{"formula": "Rb2Mg5As4", "sg": "Cmcm", "case": "Sc on Mg's site, site 8f at 0 0.36 0.61", "xc": "r2SCAN+rVV10 with HSE06 band edges", "remark": "further charges may be stable", "zero phonon line (hole capture at charge 0) [eV]": 1.73, "relaxation energy (hole capture at charge 0) [eV]": 0.26, "mean phonon energy (hole capture at charge 0) [meV]": 31, "lower bound on the Huang Rhys factor (hole capture at charge 0)": 8.3, "classical barrier to nonradiative capture (hole capture at charge 0) [eV]": 2.07, "emission peak if radiative (hole capture at charge 0) [eV]": 1.47}
{"formula": "ordered SrSe0.75S0.25", "sg": "P4/mmm", "case": "S self-interstitial", "xc": "r2SCAN+rVV10 with HSE06 band edges", "zero phonon line (hole capture at charge -2) [eV]": 2.49, "relaxation energy (hole capture at charge -2) [eV]": 0.94, "mean phonon energy (hole capture at charge -2) [meV]": 24, "lower bound on the Huang Rhys factor (hole capture at charge -2)": 39.6, "classical barrier to nonradiative capture (hole capture at charge -2) [eV]": 0.64, "emission peak if radiative (hole capture at charge -2) [eV]": 1.55}
{"formula": "BiMgVO5", "sg": "P21/c", "case": "F on O's site, site 4e at 0.24 0.03 0.98", "xc": "r2SCAN with HSE06 band edges", "remark": "further charges may be stable", "zero phonon line (hole capture at charge 0) [eV]": 3.07, "relaxation energy (hole capture at charge 0) [eV]": 1.06, "mean phonon energy (hole capture at charge 0) [meV]": 65, "lower bound on the Huang Rhys factor (hole capture at charge 0)": 16.3, "classical barrier to nonradiative capture (hole capture at charge 0) [eV]": 0.94, "emission peak if radiative (hole capture at charge 0) [eV]": 2.00}
{"formula": "Ag2CdSiSe3S", "sg": "Cm", "case": "Co on the Cd site", "xc": "r2SCAN+rVV10 with HSE06 band edges", "remark": "further charges may be stable", "zero phonon line (hole capture at charge -1) [eV]": 1.13, "relaxation energy (hole capture at charge -1) [eV]": 0.12, "emission peak if radiative (hole capture at charge -1) [eV]": 1.01, "emission width at 300 K (hole capture at charge -1) [eV]": 0.19}
{"formula": "zirconia (ZrO2)", "sg": "Pca2_1", "case": "Nb on the Zr site", "xc": "HSE", "zero phonon line (hole capture at charge 0) [eV]": 3.69, "relaxation energy (hole capture at charge 0) [eV]": 0.92, "mean phonon energy (hole capture at charge 0) [meV]": 75, "lower bound on the Huang Rhys factor (hole capture at charge 0)": 12.2, "classical barrier to nonradiative capture (hole capture at charge 0) [eV]": 2.10, "emission peak if radiative (hole capture at charge 0) [eV]": 2.77}
{"formula": "beta-strontium imide", "case": "Si on the N site", "xc": "r2SCAN with HSE06 band edges", "remark": "further charges may be stable", "zero phonon line (hole capture at charge -1) [eV]": 1.62, "relaxation energy (hole capture at charge -1) [eV]": 0.63, "mean phonon energy (hole capture at charge -1) [meV]": 48, "emission peak if radiative (hole capture at charge -1) [eV]": 0.99}
{"formula": "SrMgSbF", "sg": "P4/nmm", "case": "vacancy on the F sublattice", "xc": "r2SCAN with HSE06 band edges", "zero phonon line (hole capture at charge 0) [eV]": 1.23, "relaxation energy (hole capture at charge 0) [eV]": 0.56, "mean phonon energy (hole capture at charge 0) [meV]": 19, "lower bound on the Huang Rhys factor (hole capture at charge 0)": 28.9, "classical barrier to nonradiative capture (hole capture at charge 0) [eV]": 0.20, "emission peak if radiative (hole capture at charge 0) [eV]": 0.67}
{"formula": "Cu2MgTiS4", "sg": "I-42m", "case": "Al on the Mg site", "xc": "r2SCAN with HSE06 band edges", "remark": "further charges may be stable", "zero phonon line (hole capture at charge 0) [eV]": 1.61, "relaxation energy (hole capture at charge 0) [eV]": 0.07, "emission peak if radiative (hole capture at charge 0) [eV]": 1.54, "emission width at 300 K (hole capture at charge 0) [eV]": 0.14}
{"formula": "gallium oxide (Ga2O3)", "sg": "Pbcn", "case": "Mg on the Ga site", "xc": "r2SCAN with HSE06 band edges", "remark": "further charges may be stable", "zero phonon line (electron capture at charge 0) [eV]": 3.12, "relaxation energy (electron capture at charge 0) [eV]": 1.37, "mean phonon energy (electron capture at charge 0) [meV]": 54, "lower bound on the Huang Rhys factor (electron capture at charge 0)": 25.3, "classical barrier to nonradiative capture (electron capture at charge 0) [eV]": 0.56, "emission peak if radiative (electron capture at charge 0) [eV]": 1.76}
{"formula": "magnesium chromate (MgCrO4)", "sg": "Cmcm", "case": "Li on the Mg site", "xc": "r2SCAN with HSE06 band edges", "remark": "further charges may be stable", "zero phonon line (electron capture at charge 0) [eV]": 2.85, "relaxation energy (electron capture at charge 0) [eV]": 0.58, "mean phonon energy (electron capture at charge 0) [meV]": 72, "lower bound on the Huang Rhys factor (electron capture at charge 0)": 8.2, "classical barrier to nonradiative capture (electron capture at charge 0) [eV]": 2.19, "emission peak if radiative (electron capture at charge 0) [eV]": 2.27}
{"formula": "Na5Hf2F13", "sg": "C2/m", "case": "Hf-on-Na antisite defect, site 2a at 0 0 0", "xc": "r2SCAN with HSE06 band edges", "zero phonon line (hole capture at charge +2) [eV]": 5.79, "relaxation energy (hole capture at charge +2) [eV]": 1.67, "mean phonon energy (hole capture at charge +2) [meV]": 57, "lower bound on the Huang Rhys factor (hole capture at charge +2)": 29.5, "classical barrier to nonradiative capture (hole capture at charge +2) [eV]": 2.54, "emission peak if radiative (hole capture at charge +2) [eV]": 4.12}
{"formula": "HgPbP14", "sg": "Pnma", "case": "Ge on P's site, site 4c at 0.09 0.25 0.39", "xc": "r2SCAN with HSE06 band edges", "remark": "further charges may be stable", "zero phonon line (electron capture at charge 0) [eV]": 1.31, "relaxation energy (electron capture at charge 0) [eV]": 0.23, "mean phonon energy (electron capture at charge 0) [meV]": 20, "lower bound on the Huang Rhys factor (electron capture at charge 0)": 11.6, "classical barrier to nonradiative capture (electron capture at charge 0) [eV]": 1.25, "emission peak if radiative (electron capture at charge 0) [eV]": 1.08}
{"formula": "Ca7NbSi4O17F", "sg": "Pc", "case": "Al on Si's site, site 2a at 0.03 0.43 0.45", "xc": "r2SCAN with HSE06 band edges", "zero phonon line (electron capture at charge 0) [eV]": 4.49, "relaxation energy (electron capture at charge 0) [eV]": 1.30, "mean phonon energy (electron capture at charge 0) [meV]": 60, "lower bound on the Huang Rhys factor (electron capture at charge 0)": 21.7, "classical barrier to nonradiative capture (electron capture at charge 0) [eV]": 1.95, "emission peak if radiative (electron capture at charge 0) [eV]": 3.19}
{"formula": "B4 zinc oxide", "case": "Sb on the Zn site", "xc": "r2SCAN with HSE06 band edges", "remark": "further charges may be stable", "zero phonon line (hole capture at charge +1) [eV]": 1.32, "relaxation energy (hole capture at charge +1) [eV]": 0.63, "mean phonon energy (hole capture at charge +1) [meV]": 55, "lower bound on the Huang Rhys factor (hole capture at charge +1)": 11.6, "classical barrier to nonradiative capture (hole capture at charge +1) [eV]": 0.19, "emission peak if radiative (hole capture at charge +1) [eV]": 0.69}
{"formula": "alpha-vanadium pentoxide", "sg": "Pmmn", "case": "F on the O site, site 4e at 0.25 0.1 0.49", "xc": "r2SCAN+rVV10 with HSE06 band edges", "zero phonon line (hole capture at charge 0) [eV]": 2.43, "relaxation energy (hole capture at charge 0) [eV]": 0.31, "mean phonon energy (hole capture at charge 0) [meV]": 89, "lower bound on the Huang Rhys factor (hole capture at charge 0)": 3.4, "classical barrier to nonradiative capture (hole capture at charge 0) [eV]": 3.67, "emission peak if radiative (hole capture at charge 0) [eV]": 2.12}
{"formula": "GaTeCl", "sg": "Pnnm", "case": "Cr on the Ga site", "xc": "r2SCAN+rVV10 with HSE06 band edges", "zero phonon line (hole capture at charge -1) [eV]": 1.60, "relaxation energy (hole capture at charge -1) [eV]": 0.37, "mean phonon energy (hole capture at charge -1) [meV]": 20, "classical barrier to nonradiative capture (hole capture at charge -1) [eV]": 1.04, "emission peak if radiative (hole capture at charge -1) [eV]": 1.23, "emission width at 300 K (hole capture at charge -1) [eV]": 0.33}